DFT results

Task: estimate the r2SCAN+rVV10 result for C₂₄H₄₀N₂O₁₂ in P-1.
Answer: calculated band gap Eg 2.37 eV

Q: What does DFT-PBEsol give for K₂Na₂O₄Sn in C2/m?
A: The cell volume per atom is 15.9 A^3/atom.

Task: estimate the DFT-r2SCAN result for AsLiNPa in P4/nmm.
Answer: slope of Eg versus pressure -14.6 meV/GPa, calculated V(dE_g/dV) 1.31 eV, calculated dE_g^dir/d ln V 1.12 eV and K 90.1 GPa

Task: estimate the DFT-r2SCAN result for Li2Np2VS6 in C2/m.
Answer: calculated minimum direct energy gap 0.37 eV and calculated Eg^SOC 0.30 eV

Q: What does HSEsol give for AlCdN₃Si in P2₁ (under biaxial strain of -3% in the (100) plane)?
A: The lowest Γ-point phonon frequency excluding acoustic modes (imaginary reported as negative) is 121.3 cm^-1.

Task: estimate the r2SCAN shifted to the HSE06 gap result for Al₃HoO₈Pb₂ in Pn-3m.
Answer: photon energy at which the direct absorption coefficient reaches 10 μm⁻¹ 5.07 eV, direct optical absorption coefficient α at λ = 589 nm 0.00 per μm and ideal PCE at 0.5 μm absorber thickness (direct transitions only) 0.0 %

Q: What does DFT-PBEsol give for InTi₂ in Cmcm?
A: The DOS within ~0.4 eV of EF is 1.046 states/eV per atom.

Q: What does r2SCAN+U give for CuFe5O8 in F-43m?
A: The Pugh ratio (K/G) is 2.71, the speed of longitudinal sound waves is 7.24 km/s, the transverse wave speed cT is 3.60 km/s, the Debye sound velocity vD is 4.04 km/s, the θD is 545 K and the minimum lattice thermal conductivity is 1.7 W m-1 K-1.

Task: estimate the PBEsol+DMFT at 600 K with a fixed double counting result for Al₆Fe₂LiPd₃ in P-3m1 (double counting: fixed, bands: pbesol, kelvin: 600).
Answer: magnetic-ion share of the DMFT DOS at the gap edge where that share is smaller (0 if gapless or if a wide band sets the gap) 0.00 %

Task: estimate the DFT-r2SCAN result for MnFe3Ni8 in Fmmm (+4.5% shear strain between [001] and [010]).
Answer: net magnetic moment μ 1.53 μB/atom

Task: estimate the MACE-MPA-0+D3(BJ) (machine-learned potential) result for LiRhSiZr in F-43m.
Answer: cell volume per atom 14.2 A^3/atom

Q: What does DFT-r2SCAN give for the (010) surface of SrPdNiGa5 in Imm2 (7.1 Å film)?
A: The average distance from each atom to its closest neighbor is 2.499 Å, the separation of the film's two opposite outermost atomic planes is 6.028 Å and the shortest interatomic distance is 2.276 Å.

Q: What does HISS give for PdCu5 in P-62m?
A: The calculated band gap Eg is 0.00 eV.

Task: estimate the DFT-r2SCAN result for CNiZr₂ in Cmcm.
Answer: resistivity × MFP, worst axis 36.9 ×10⁻¹⁶ Ω m²

Q: What does r2SCAN+rVV10 give for N₂Sb₃Sr₇ in I4/mmm?
A: The unscreened Drude plasma frequency ħω_p is 1.76 eV, the minimum unscreened ħω_p over polarizations is 0.82 eV, the lowest bulk plasmon energy is 10.20 eV, the solar absorptance of an opaque sample is 75 %, the visible light transmittance of a 10 nm film is 74 % and the width of the hyperbolic region is 0.00 eV.

Task: estimate the r2SCAN+D3(BJ) result for Cu2Bi2O2SSe in P4mm (-2.4% uniaxial strain along [001]).
Answer: lowest Γ-point phonon frequency excluding acoustic modes (imaginary reported as negative) 49.46 cm^-1

Q: What does DFT-r2SCAN give for crystalline IrRe deposited on amorphous Al₂O₃, interfacial oxygen 7 nm⁻² (remark: a learned potential made the glass)?
A: The Φm of the separated electrode is 6.128 eV and the unrelaxed Wad is 1.396 J/m^2.

Q: What does DFT-r2SCAN give for Pb substituting for In (site 2 of 2) in Zn3In2Se6 in R3 (1 in 6) (remark: doubtful: the moment doesn't fit the electron count, so bands are partly filled on this k-mesh)?
A: The net μ_spin per cell is 0.875 Bohr magnetons and the largest single-site spin moment (m_max) is 0.124 Bohr magnetons.

Task: estimate the mBEEF result for MoSi₂Ta₃ in Cmmm (remark: doubtful: it includes the strain energy of another functional's geometry).
Answer: formation energy -0.17 eV/atom

Task: estimate the DFT-r2SCAN result for BaC₄Mg in Cmmm.
Answer: effective mass of electrons 0.54 m_0

Task: estimate the DFT-r2SCAN result for Ga₃Nb₄V in I4/mcm.
Answer: cell volume per atom 16.2 A^3/atom

Q: What does DFT-r2SCAN give for AgAl₆Zn₅ in Cmmm?
A: The width of the hyperbolic region is 0.00 eV and the mean imaginary part of the interband dielectric function from 800 to 2500 nm is 36.

Task: estimate the r2SCAN+rVV10 result for an YSi₂(10-11) (P6/mmm)/BPO₄(100) (I-4) junction (remark: this method failed a lab check: work of separation).
Answer: ideal work of separation 0.26 J/m^2

Task: estimate the r2SCAN+rVV10 shifted to the HSE06 gap result for Nd₂PmRb₃S₆ in C2/m.
Answer: index of refraction at 589 nm for light polarized perpendicular to the ab-plane 2.18, real part of the refractive index for E ∥ a at 589 nm 2.31 and index of refraction along b at a wavelength of 589 nm 2.31

Task: estimate the PET-OMat-S (machine-learned potential) result for LaInSe2 in R3m.
Answer: lowest Γ-point phonon frequency excluding acoustic modes (imaginary reported as negative) 39.67 cm^-1

Task: estimate the r2SCAN+rVV10 result for CsCuHg2Cl8 in P-1.
Answer: avg. Bader charge (Cs) 0.89 e, avg. Bader charge (Cu) 1.03 e, avg. Bader charge (Hg) 0.90 e and avg. Bader charge (Cl) -0.46 e

Q: What does r2SCAN+rVV10 give for MnSbSe₄ in C2/m (at a temperature of 300 K)?
A: The median vg of heat-carrying phonons along the κ_max direction is 1.8 km/s and the median relaxation time of heat-carrying phonons along the highest-κ direction is 16 ps.

Q: What does DFT-r2SCAN give for Ir₂Sb₂Sr in C2/m?
A: The magnitude of e²qQ/h at the Sb site is 269 MHz and the position of the highest-frequency peak in the antimony NQR spectrum is 80.8 MHz.

Task: estimate the r2SCAN+rVV10 result for HfSrTe₃ in C2/m.
Answer: u_rms(Te) along a at 298 K 0.115 Å, b-axis RMS displacement of Te at 298 K 0.109 Å and √⟨u_c²⟩ of Te at 298 K 0.120 Å

Q: What does DFT-r2SCAN give for BeS in P6₃mc?
A: The mean force-constant self-term for Be is 148 N/m and the mean force-constant self-term for S is 199 N/m.

Q: What does DFT-r2SCAN give for KLa₂NbO₆ in C2/m?
A: The formation energy relative to the convex hull is 0.0 meV atom⁻¹, the cohesive energy is 6.51 eV/atom and the density ρ is 5.32 g cm⁻³.

Q: What does r2SCAN+rVV10 give for beta-BrNZr?
A: The mn* parallel to the (001) plane is 0.54 m_0.